DFT results

Rh₂Al₅ (space group P6₃/mmc, hexagonal) | DFT-r2SCAN | averaged Rh self-IFC 190 N/m | averaged Al self-IFC 130 N/m
Zr4CuP (space group P4/mcc) | DFT-r2SCAN | averaged Zr self-IFC 131 N/m | averaged Cu self-IFC 96 N/m | averaged P self-IFC 133 N/m
Ba₂Co(OH)₆ (space group P2₁/c, monoclinic) | r2SCAN+U | averaged Ba self-IFC 112 N/m | averaged Co self-IFC 165 N/m | averaged O self-IFC 330 N/m | averaged H self-IFC 275 N/m
EuZnAsF (space group P4/nmm, tetragonal) | DFT-r2SCAN | averaged Eu self-IFC 92 N/m | averaged Zn self-IFC 75 N/m | averaged As self-IFC 111 N/m | averaged F self-IFC 70 N/m
Sr2MgMoO6 (space group I4/m) | DFT-r2SCAN | averaged Sr self-IFC 98 N/m | averaged Mg self-IFC 183 N/m | averaged Mo self-IFC 584 N/m | averaged O self-IFC 199 N/m
Lu₂(SO₄)₃ (space group R3̄c, rhombohedral) | DFT-r2SCAN | averaged Lu self-IFC 266 N/m | averaged S self-IFC 1286 N/m | averaged O self-IFC 381 N/m